1. Zn2SnSb2 [I4cm]: r2SCAN+rVV10 antimony 5s occupation number per atom 1.8, occupied Sb 5s band centre relative to EF -9.17 eV, antimony 5p occupation number per atom 4.1, occupied Sb 5p band centre relative to EF -2.54 eV
2. Mg2CoIrGe2 [Ibam]: DFT (r2SCAN) germanium 4p occupation number per atom 3.5, occupied Ge 4p band centre relative to EF -3.76 eV
3. SrLa4Te5 [C2/m]: r2SCAN+rVV10 lanthanum 5d occupation number per atom 2.2, lanthanum 4f occupation number per atom 0.2, occupied La 4f band centre relative to EF -2.08 eV, tellurium 5s occupation number per atom 1.6, occupied Te 5s band centre relative to EF -12.21 eV, tellurium 5p occupation number per atom 4.6
4. Mn2RhTe6 [P-31m]: r2SCAN+rVV10 manganese 3d occupation number per atom 5.5, occupied Mn 3d band centre relative to EF -3.49 eV, rhodium 4d occupation number per atom 8.3, occupied Rh 4d band centre relative to EF -2.75 eV, tellurium 5s occupation number per atom 1.9, occupied Te 5s band centre relative to EF -11.47 eV
5. Y2Mg17Ru4 [I-42m]: DFT (r2SCAN) yttrium 4d occupation number per atom 2.6, occupied Y 4d band centre relative to EF -1.99 eV, ruthenium 4d occupation number per atom 8.2, occupied Ru 4d band centre relative to EF -1.79 eV
6. Cs2Mo3O(PO4)(P2O7)2 [P21/m]: r2SCAN+U oxygen 2p occupation number per atom 5.0, occupied O 2p band center relative to the valence band maximum -4.67 eV
7. RbScO2 [P63/mmc]: DFT (r2SCAN) rubidium 4p occupation number per atom 5.9, occupied Rb 4p band center relative to the valence band maximum -10.14 eV, scandium 3d occupation number per atom 1.2, occupied Sc 3d band center relative to the valence band maximum -1.80 eV, oxygen 2p occupation number per atom 5.1, occupied O 2p band center relative to the valence band maximum -1.34 eV
8. RbCuRuF6 [C2/c]: DFT (r2SCAN) fluorine 2p occupation number per atom 5.6, occupied F 2p band center relative to the valence band maximum -5.59 eV
9. Sc2Pd5Sn [Pbam]: DFT (r2SCAN) tin 5p occupation number per atom 3.0, occupied Sn 5p band centre relative to EF -3.90 eV
10. Cs5PtBi2 [R-3m]: r2SCAN+rVV10 cesium 5p occupation number per atom 6.0, occupied Cs 5p band centre relative to EF -10.21 eV, platinum 5d occupation number per atom 9.3, occupied Pt 5d band centre relative to EF -1.94 eV, bismuth 6s occupation number per atom 1.8, occupied Bi 6s band centre relative to EF -9.97 eV
11. Ru2GaB [Cmcm]: DFT (r2SCAN) boron 2p occupation number per atom 2.3, occupied B 2p band centre relative to EF -4.46 eV
12. RbAuPaSe3 [Cmcm]: r2SCAN+rVV10 rubidium 4p occupation number per atom 6.0, occupied Rb 4p band center relative to the valence band maximum -11.82 eV, gold 5d occupation number per atom 9.6, occupied Au 5d band center relative to the valence band maximum -4.66 eV, protactinium 6d occupation number per atom 2.5, protactinium 5f occupation number per atom 1.9
13. CH8CuN2O5P2 [C2/c]: r2SCAN+rVV10 nitrogen 2p occupation number per atom 4.2, occupied N 2p band center relative to the valence band maximum -5.90 eV, hydrogen 1s occupation number per atom 0.8, occupied H 1s band center relative to the valence band maximum -6.65 eV, copper 3d occupation number per atom 9.2, occupied Cu 3d band center relative to the valence band maximum -2.25 eV
14. K2Cd(N3)4 [C2/m]: DFT (r2SCAN) potassium 3p occupation number per atom 6.0, occupied K 3p band center relative to the valence band maximum -12.30 eV, cadmium 4d occupation number per atom 10, occupied Cd 4d band center relative to the valence band maximum -7.21 eV, nitrogen 2p occupation number per atom 3.3, occupied N 2p band center relative to the valence band maximum -4.42 eV
15. ScB2C2 [Pbam]: DFT (r2SCAN) scandium 3d occupation number per atom 1.7, occupied Sc 3d band centre relative to EF -3.55 eV, boron 2p occupation number per atom 2.4, occupied B 2p band centre relative to EF -5.72 eV, carbon 2p occupation number per atom 3.3, occupied C 2p band centre relative to EF -5.27 eV
16. Ti4NiGa3 [Pmm2]: DFT (r2SCAN) gallium 4p occupation number per atom 2.5, occupied Ga 4p band centre relative to EF -3.04 eV
17. C20H12Cd3N14S6 [P-1]: r2SCAN+rVV10 hydrogen 1s occupation number per atom 0.7, occupied H 1s band center relative to the valence band maximum -6.44 eV, sulfur 3p occupation number per atom 4.3, occupied S 3p band center relative to the valence band maximum -1.92 eV
18. Cu2PtSi [Imm2]: DFT (r2SCAN) copper 3d occupation number per atom 9.7, occupied Cu 3d band centre relative to EF -3.31 eV, platinum 5d occupation number per atom 9.1, occupied Pt 5d band centre relative to EF -4.26 eV, silicon 3p occupation number per atom 3.1, occupied Si 3p band centre relative to EF -4.91 eV
19. ZrTi2Fe4As4 [Pm]: DFT (r2SCAN) arsenic 4s occupation number per atom 1.6, occupied As 4s band centre relative to EF -12.19 eV, arsenic 4p occupation number per atom 3.9, occupied As 4p band centre relative to EF -4.32 eV
20. La3CuSn2 [Pnma]: DFT (r2SCAN) lanthanum 5d occupation number per atom 2.1, occupied La 5d band centre relative to EF -1.66 eV, lanthanum 4f occupation number per atom 0.1, occupied La 4f band centre relative to EF -1.29 eV, copper 3d occupation number per atom 9.7, occupied Cu 3d band centre relative to EF -3.16 eV
21. LaNiCu2Ga [Imm2]: DFT (r2SCAN) lanthanum 5d occupation number per atom 2.3, occupied La 5d band centre relative to EF -2.50 eV, lanthanum 4f occupation number per atom 0.2, occupied La 4f band centre relative to EF -1.74 eV, nickel 3d occupation number per atom 8.9, occupied Ni 3d band centre relative to EF -1.73 eV
22. PdAu2Ga8 [C2/m]: DFT (r2SCAN) gallium 4p occupation number per atom 2.0, occupied Ga 4p band centre relative to EF -4.12 eV
23. LaPd6Al12 [R-3m]: DFT (r2SCAN) lanthanum 5d occupation number per atom 2.1, occupied La 5d band centre relative to EF -2.62 eV, lanthanum 4f occupation number per atom 0.2, occupied La 4f band centre relative to EF -1.14 eV, palladium 4d occupation number per atom 9.3, occupied Pd 4d band centre relative to EF -4.49 eV
24. Rb3PO4·7H2O [P21]: DFT (r2SCAN) oxygen 2p occupation number per atom 5.1, occupied O 2p band center relative to the valence band maximum -3.07 eV
25. RbScGa2Cl6 [R3]: r2SCAN+rVV10 rubidium 4p occupation number per atom 6.0, occupied Rb 4p band center relative to the valence band maximum -9.76 eV, scandium 3d occupation number per atom 1.5, gallium 4s occupation number per atom 1.9, occupied Ga 4s band center relative to the valence band maximum -2.64 eV, gallium 4p occupation number per atom 0.8
26. LiGa(BO3)(OH)·H2O [Cc]: r2SCAN+rVV10 gallium 4s occupation number per atom 0.5, occupied Ga 4s band center relative to the valence band maximum -5.80 eV, gallium 4p occupation number per atom 0.8, occupied Ga 4p band center relative to the valence band maximum -3.40 eV, hydrogen 1s occupation number per atom 0.3, occupied H 1s band center relative to the valence band maximum -5.67 eV
27. LaCeHgO2 [I4mm]: DFT (r2SCAN) cerium 4f occupation number per atom 1.2, occupied Ce 4f band centre relative to EF -0.73 eV, mercury 5d occupation number per atom 9.9, occupied Hg 5d band centre relative to EF -7.66 eV, oxygen 2p occupation number per atom 4.7, occupied O 2p band centre relative to EF -5.09 eV
28. Pd5BiSe2 [I4/mmm]: r2SCAN+rVV10 palladium 4d occupation number per atom 9.2, occupied Pd 4d band centre relative to EF -3.10 eV, bismuth 6s occupation number per atom 1.8, occupied Bi 6s band centre relative to EF -11.36 eV, bismuth 6p occupation number per atom 3.0, occupied Bi 6p band centre relative to EF -4.68 eV
29. Sc2Mg2Ru [I4/mmm]: DFT (r2SCAN) scandium 3d occupation number per atom 1.9, occupied Sc 3d band centre relative to EF -1.82 eV, ruthenium 4d occupation number per atom 7.5, occupied Ru 4d band centre relative to EF -2.27 eV
30. LaNi3Ge2 [P63/mmc]: DFT (r2SCAN) lanthanum 5d occupation number per atom 2.2, occupied La 5d band centre relative to EF -2.42 eV, lanthanum 4f occupation number per atom 0.2, occupied La 4f band centre relative to EF -1.72 eV, nickel 3d occupation number per atom 8.9, occupied Ni 3d band centre relative to EF -1.96 eV
31. C20H12CuN2O4 [C2/c]: r2SCAN+rVV10 carbon 2p occupation number per atom 2.6, occupied C 2p band center relative to the valence band maximum -5.39 eV, oxygen 2p occupation number per atom 4.7, occupied O 2p band center relative to the valence band maximum -3.38 eV
32. C7H5FN2S [P21/c]: r2SCAN+rVV10 sulfur 3p occupation number per atom 3.9, occupied S 3p band center relative to the valence band maximum -3.86 eV, fluorine 2p occupation number per atom 5.3, occupied F 2p band center relative to the valence band maximum -6.30 eV